{"compound": "BeCoAs", "space_group": "Pnma, #62", "method": "DFT (r2SCAN)", "largest atomic moment [μB]": 0.80, "magnetisation [T]": 0.25, "size of the spin polarisation at Fermi level [%]": 8, "lead of parallel spins over the best other order [meV per magnetic atom]": 8.1}
{"compound": "Hf2CrRb2O6", "space_group": "C2/m, #12", "method": "DFT (r2SCAN)", "remark": "the magnetic order is undecided", "largest atomic moment [μB]": 3.12, "magnetisation [T]": 0.27, "lead of parallel spins over the best other order [meV per magnetic atom]": 0.0}